First-principles data

crystal; symmetry; method; result
ErSb24As7S48; Cm; r2SCAN+rVV10; "unit-cell volume 3859 Å³; number of formula units Z 2"
WSe; P6_3/m; r2SCAN; "unit cell volume 296.2 Å³; number of atoms in the cell 12"
β-As2Te3; R-3m; r2SCAN+D3(BJ); cell volume (hexagonal axes, 15 atoms) 419.9 Å³
Cu2Cd Laves phase; P63/mmc; r2SCAN; "conventional cell volume 171.5 Å³; number of formula units Z 4"
Al2NP; P-4m2; PBEsol; "conventional cell volume 59.03 Å³; number of formula units Z 1"
Hg4ZnSe2Te3; Cm; PBEsol; "cell volume V 612.6 Å³; number of formula units Z 2; volume per atom 30.63 Å³"
ordered Ta0.25Nb0.75Sb; Pmm2; PBEsol; "cell volume 165.8 Å³; number of atoms in the cell 8"
Ga2ScInO6; R3; r2SCAN; "unit cell volume (hexagonal axes) 326.5 Å³; number of formula units Z 3"
VCsCl6; C2/m; HSE06; "cell volume V 537.1 Å³; number of atoms in the cell 16; volume per atom 33.57 Å³"
lutetium niobate (LuNbO4); Cmmm; SevenNet-l3i5 (machine-learned potential); unit cell volume (Z = 2) 157.5 Å³
Nb3W3C5; Cm; SevenNet-l3i5 (machine-learned potential); "cell volume 258.9 Å³; number of atoms in the cell 22"
Zn3Mg2O5; Imm2; PBEsol; "volume of the conventional unit cell 236.9 Å³; number of formula units Z 2"
Cd6STe5; C222; LDA; "cell volume V 764.1 Å³; number of atoms in the cell 24"
zinc selenide (ZnSe); P6_3/mmc; rSCAN; "unit cell volume (Z = 2) 75.56 Å³; volume per atom 18.89 Å³"
ordered Cd0.25Zn0.75S0.5Se0.5; Amm2; PET-OMAD-S (machine-learned potential); "volume of the unit cell 353.5 Å³; number of atoms in the cell 16"
Fe3C-type Pd3Si; -; revPBE; "conventional cell volume 241.9 Å³; number of formula units Z 4"
B2 GaCo; Pm-3m; PET-OMat-S (machine-learned potential); "volume of the conventional unit cell 23.96 Å³; number of atoms in the cell 2"
Al3PdTaTi; Amm2; r2SCAN+D3(BJ)-ATM; "unit cell volume 185.7 Å³; number of formula units Z 2"
W2TaSi6; Fmmm; PBE; "unit cell volume (Z = 4) 506.0 Å³; volume per atom 14.05 Å³"
TaRbSi3O9; P-6c2; r2SCAN; "cell volume V 401.2 Å³; number of formula units Z 2"
WHf4N5; I4/mmm; PBE; "cell volume (Z = 2) 227.7 Å³; volume per atom 11.38 Å³"
PbB2ZrO6; R-3; MACE-MPA-0 (machine-learned potential); "unit-cell volume (hexagonal axes) 385.3 Å³; number of atoms in the cell 30"
CoCu2SbO5; C2/m; r2SCAN+U+rVV10; unit cell volume (Z = 8) 863.3 Å³
BiLi2Cs4Sb; P-6m2; r2SCAN+rVV10; "unit cell volume 339.4 Å³; number of atoms in the cell 8"
vanadium antimonate (VSbO4); P1; r2SCAN+rVV10; unit cell volume (18 atoms) 207.5 Å³
Ga4Nd3LaO12; Pm; r2SCAN; "unit cell volume 232.8 Å³; number of formula units Z 1"
W5MoNb; Cm; r2SCAN; "unit-cell volume 226.3 Å³; number of formula units Z 2"
LuLa2O4Cl; P4/mmm; r2SCANh; "unit cell volume 143.0 Å³; number of formula units Z 1"
Rh3Fe2MnZr6; Cmmm; MACE-MPA-0 (machine-learned potential); "unit cell volume 406.0 Å³; number of atoms in the cell 24"
potassium hexafluoroplumbate (K2PbF6); P-3m1; r2SCAN0; "cell volume V (Z = 1) 141.5 Å³; volume per atom 15.72 Å³"
V2LiF7; C2/c; r2SCAN+U; unit cell volume (Z = 4) 449.2 Å³
Sn3S4Se2; P3m1; rVV10; "volume of the conventional unit cell 222.4 Å³; number of atoms in the cell 9"